Simulation summary

CeCdV2O8 (I-4m2, No. 119) / HSE06 hybrid DFT / calculated electronic band gap: 3.25 eV
P2O2S (P-3m1, No. 164) / HSE06 hybrid DFT / calculated electronic band gap: 0.00 eV
Mg2CoRuP2 (Ibam, No. 72) / HSE06 hybrid DFT / calculated electronic band gap: 0.00 eV
AgMg2InS4 (I-42m, No. 121) / GW (G₀W₀@r2SCAN) / calculated electronic band gap: 3.26 eV